First-principles data

r2SCAN meta-GGA predicts that Fe6GaSb3 [P4/mmm, No. 123] has a heat of formation of 0.1 eV atom⁻¹.

r2SCAN meta-GGA gives FeRh5Ir6 [Immm] a heat of formation of 0.0 eV atom⁻¹.

r2SCAN+rVV10 predicts that ordered Rb0.5Na0.5TlCl2 [P2/m, No. 10] has a heat of formation of -1.7 eV atom⁻¹.

r2SCAN meta-GGA predicts that Mn3AgAs [P-4m2] has a heat of formation of 0.1 eV atom⁻¹.

r2SCAN meta-GGA predicts that Ti4AlSn [C2/m, No. 12] has a heat of formation of -0.3 eV atom⁻¹.

r2SCAN meta-GGA gives Hf5Ru4In [P4/mmm, No. 123] a heat of formation of -0.7 eV atom⁻¹.

r2SCAN+U gives LaNiO2 [P4/mmm] a heat of formation of -2.4 eV atom⁻¹.

r2SCAN+rVV10 gives Fr2AuBr7 [I4/mmm] a heat of formation of -1.0 eV atom⁻¹.

r2SCAN+rVV10 predicts that Rb2AgYCl6 [P21/c] has a heat of formation of -2.2 eV atom⁻¹.

r2SCAN+rVV10 predicts that PtTe [P42/mmc] has a heat of formation of -0.3 eV atom⁻¹.

r2SCAN meta-GGA gives Ca2WO5 [P21/c] a heat of formation of -3.0 eV atom⁻¹.

SevenNet-0 (machine-learned potential) gives AlCoNiCu [Pmmm, No. 47] (remark: doubtful: it relaxed to a cell whose proportions differ from the given one's by over 8%) a heat of formation of -0.3 eV atom⁻¹.

r2SCAN+rVV10 gives PrLuSe3 [Cmcm, No. 63] a heat of formation of -2.2 eV atom⁻¹.

r2SCAN+rVV10 gives C22H34Al2N2 [P-1, No. 2] a heat of formation of -0.1 eV atom⁻¹.

r2SCAN+rVV10 gives C8H4Cl2CuN2S4 [C2/m, No. 12] a heat of formation of 0.0 eV atom⁻¹.

rVV10 gives NiPtAl2 [I-4m2] a heat of formation of -0.7 eV atom⁻¹.

r2SCAN-L predicts that Cu2CaGeTe4 [I-42m] (remark: doubtful: it includes the strain energy of another functional's geometry) has a heat of formation of -0.4 eV atom⁻¹.

BEEF-vdW, with its ensemble's spread predicts that LuAg2 [I4/mmm, No. 139] has a heat of formation of -0.3 eV atom⁻¹.

r2SCANh predicts that Be8GaSn7As16 [I-4, No. 82] has a heat of formation of -0.3 eV atom⁻¹.

r2SCAN meta-GGA predicts that NbPd2Pt [I4/mmm, No. 139] has a heat of formation of -0.5 eV atom⁻¹.

r2SCAN+rVV10 gives NaAg2Br3 [I4/mmm, No. 139] a heat of formation of -0.9 eV atom⁻¹.

r2SCAN meta-GGA gives Mo8CrW [P-1, No. 2] a heat of formation of 0.1 eV atom⁻¹.

DFT (PBEsol) predicts that BaCuGe [P6_3/mmc, No. 194] has a heat of formation of -0.4 eV atom⁻¹.

revTPSS gives Cs2NiBi2 [Cmcm, No. 63] (remark: doubtful: it includes the strain energy of another functional's geometry) a heat of formation of -0.2 eV atom⁻¹.

r2SCAN+rVV10 gives Li(H2S)(SH) [C2/m, No. 12] a heat of formation of -0.5 eV atom⁻¹.

r2SCAN meta-GGA predicts that Ga2SiO5 [Pnnm, No. 58] has a heat of formation of -2.4 eV atom⁻¹.

r2SCAN meta-GGA gives YbCu2Al [P6_3/mmc, No. 194] a heat of formation of -0.3 eV atom⁻¹.

DFT (PBEsol) gives ZrNbCB [P4/mmm, No. 123] a heat of formation of -0.6 eV atom⁻¹.

PBEsol+D3 predicts that Mg2ZnO3 [P-3m1] (remark: doubtful: it includes the strain energy of another functional's geometry) has a heat of formation of -2.4 eV atom⁻¹.

r2SCAN+rVV10 gives Ag2ZrTe3 [P2_1/m, No. 11] a heat of formation of -0.5 eV atom⁻¹.

PBEsol+D3(BJ) predicts that InAl5P3Sb3 [P3m1] (remark: doubtful: it includes the strain energy of another functional's geometry) has a heat of formation of -0.1 eV atom⁻¹.

r2SCAN meta-GGA predicts that V2MoC3 [P6_3/mmc, No. 194] has a heat of formation of -0.4 eV atom⁻¹.